{"compound": "LaAl3Si2", "space_group": "No. 191", "method": "r2SCAN", "mean Bader effective charge Q_B of La [e]": 1.37, "mean Bader effective charge Q_B of Al [e]": 1.07, "mean Bader effective charge Q_B of Si [e]": -2.28}
{"compound": "CrSn2Se4", "space_group": "No. 55", "method": "r2SCAN", "mean Bader effective charge Q_B of Cr [e]": 1.26, "mean Bader effective charge Q_B of Sn [e]": 0.96, "mean Bader effective charge Q_B of Se [e]": -0.80}
{"compound": "(SeCl3)(AsF6)", "space_group": "No. 14", "method": "r2SCAN+rVV10", "mean Bader effective charge Q_B of As [e]": 3.26, "mean Bader effective charge Q_B of Se [e]": 1.45, "mean Bader effective charge Q_B of Cl [e]": -0.18, "mean Bader effective charge Q_B of F [e]": -0.70}
{"compound": "CaY2Au3In3", "space_group": "No. 38", "method": "r2SCAN", "mean Bader effective charge Q_B of Ca [e]": 1.39, "mean Bader effective charge Q_B of Y [e]": 1.73, "mean Bader effective charge Q_B of Au [e]": -1.60, "mean Bader effective charge Q_B of In [e]": -0.02}
{"compound": "Pd2AuZn4", "space_group": "No. 139", "method": "r2SCAN", "mean Bader effective charge Q_B of Pd [e]": -0.56, "mean Bader effective charge Q_B of Au [e]": -0.73, "mean Bader effective charge Q_B of Zn [e]": 0.46}
{"compound": "K3Sc2PuS6", "space_group": "No. 12", "method": "r2SCAN", "mean Bader effective charge Q_B of K [e]": 0.80, "mean Bader effective charge Q_B of Sc [e]": 1.90, "mean Bader effective charge Q_B of Pu [e]": 1.83, "mean Bader effective charge Q_B of S [e]": -1.34}
{"compound": "EuCr(PO4)2", "space_group": "No. 15", "method": "r2SCAN+U", "mean Bader effective charge Q_B of Eu [e]": 2.14, "mean Bader effective charge Q_B of Cr [e]": 2.03, "mean Bader effective charge Q_B of P [e]": 3.88, "mean Bader effective charge Q_B of O [e]": -1.49}
{"compound": "C8H19ClGaN", "space_group": "P-1", "method": "r2SCAN+rVV10", "mean Bader effective charge Q_B of N [e]": -1.26, "mean Bader effective charge Q_B of H [e]": 0.01, "mean Bader effective charge Q_B of Ga [e]": 1.47, "mean Bader effective charge Q_B of C [e]": 0.03, "mean Bader effective charge Q_B of Cl [e]": -0.65}